Calculations on Pd<sub>2</sub>PTe<sub>2</sub> (P6<sub>3</sub>/mmc) with r²SCAN+rVV10 yield a worst-axis resistivity scaling figure of merit ρ<sub>0</sub> × λ of 13.6 ×10⁻¹⁶ Ω m².

Calculations on La4RuAl (C2/c) with r2SCAN yield a worst-axis resistivity scaling figure of merit ρ<sub>0</sub> × λ of 33.2 ×10⁻¹⁶ Ω m² and a degree of transport spin polarisation of -2 %.

Calculations on MgZrCu<sub>3</sub> (Cmcm) with r2SCAN yield a worst-axis resistivity scaling figure of merit ρ<sub>0</sub> × λ of 16.8 ×10⁻¹⁶ Ω m².

Calculations on Rh<sub>6</sub>SiB<sub>2</sub> (Immm) with r2SCAN yield a worst-axis resistivity scaling figure of merit ρ<sub>0</sub> × λ of 18.1 ×10⁻¹⁶ Ω m².

Calculations on CaLaPdSi<sub>2</sub> (C2/m) with r2SCAN yield a worst-axis resistivity scaling figure of merit ρ<sub>0</sub> × λ of 40.6 ×10⁻¹⁶ Ω m².

Calculations on Nb5ZnSn3 (P63/mcm) with r2SCAN yield a worst-axis resistivity scaling figure of merit ρ<sub>0</sub> × λ of 24.0 ×10⁻¹⁶ Ω m².

With r2SCAN, we obtain for TiMnSi (P-62m) a worst-axis resistivity scaling figure of merit ρ<sub>0</sub> × λ of 53.4 ×10⁻¹⁶ Ω m² and a degree of transport spin polarisation of 42 %.

With r2SCAN, we obtain for CaLa2MgCo (P4/mmm) a worst-axis resistivity scaling figure of merit ρ<sub>0</sub> × λ of 25.0 ×10⁻¹⁶ Ω m².

With r2SCAN, we obtain for Hf<sub>2</sub>Ir<sub>3</sub>Sn<sub>2</sub> (R3m) a worst-axis resistivity scaling figure of merit ρ<sub>0</sub> × λ of 35.0 ×10⁻¹⁶ Ω m² and a degree of transport spin polarisation of 96 %.

With r2SCAN, we obtain for BaPtAu11 (C2/m) a worst-axis resistivity scaling figure of merit ρ<sub>0</sub> × λ of 28.2 ×10⁻¹⁶ Ω m².

Calculations on TaVW6 (P4/mmm) with r2SCAN yield a worst-axis resistivity scaling figure of merit ρ<sub>0</sub> × λ of 11.2 ×10⁻¹⁶ Ω m².

With r2SCAN, we obtain for Ni<sub>2</sub>IrPt<sub>2</sub> (R-3m) a worst-axis resistivity scaling figure of merit ρ<sub>0</sub> × λ of 17.8 ×10⁻¹⁶ Ω m² and a degree of transport spin polarisation of 26 %.

With r2SCAN, we obtain for Sc<sub>2</sub>Pt<sub>2</sub>In<sub>3</sub>Al (Cm) a worst-axis resistivity scaling figure of merit ρ<sub>0</sub> × λ of 32.6 ×10⁻¹⁶ Ω m².

Calculations on Ba<sub>2</sub>CuZn<sub>6</sub>Ga (R-3m) with r2SCAN yield a worst-axis resistivity scaling figure of merit ρ<sub>0</sub> × λ of 22.9 ×10⁻¹⁶ Ω m².

With r2SCAN, we obtain for MgZr<sub>3</sub>NiIr<sub>2</sub>Al<sub>2</sub> (Amm2) a worst-axis resistivity scaling figure of merit ρ<sub>0</sub> × λ of 37.5 ×10⁻¹⁶ Ω m².

Calculations on Nb2V3B6 (Cmmm) with r2SCAN yield a worst-axis resistivity scaling figure of merit ρ<sub>0</sub> × λ of 16.9 ×10⁻¹⁶ Ω m².

Calculations on TiTa3Ga2C2 (P3m1) with r2SCAN yield a worst-axis resistivity scaling figure of merit ρ<sub>0</sub> × λ of 28.7 ×10⁻¹⁶ Ω m².

Calculations on Sc3S4 (C2/m) with r2SCAN yield a worst-axis resistivity scaling figure of merit ρ<sub>0</sub> × λ of 33.1 ×10⁻¹⁶ Ω m².

With r2SCAN, we obtain for 312 MAX phase Zr<sub>3</sub>SnC<sub>2</sub> a worst-axis resistivity scaling figure of merit ρ<sub>0</sub> × λ of 23.6 ×10⁻¹⁶ Ω m².

Calculations on YPd<sub>15</sub>In<sub>4</sub> (P4/mmm) with r2SCAN yield a worst-axis resistivity scaling figure of merit ρ<sub>0</sub> × λ of 27.9 ×10⁻¹⁶ Ω m².

Calculations on CuAg2Zn3 (C2/m) with r2SCAN yield a worst-axis resistivity scaling figure of merit ρ<sub>0</sub> × λ of 9.41 ×10⁻¹⁶ Ω m².

Calculations on Y<sub>6</sub>BiSb<sub>2</sub>Se<sub>3</sub> (C2/m) with r²SCAN+rVV10 yield a worst-axis resistivity scaling figure of merit ρ<sub>0</sub> × λ of 23.0 ×10⁻¹⁶ Ω m².

Calculations on Ru2Ir (C2/m) with r2SCAN yield a worst-axis resistivity scaling figure of merit ρ<sub>0</sub> × λ of 6.93 ×10⁻¹⁶ Ω m².

With r²SCAN+rVV10, we obtain for AgOs2O2Br6 (Cm) a worst-axis resistivity scaling figure of merit ρ<sub>0</sub> × λ of 181 ×10⁻¹⁶ Ω m².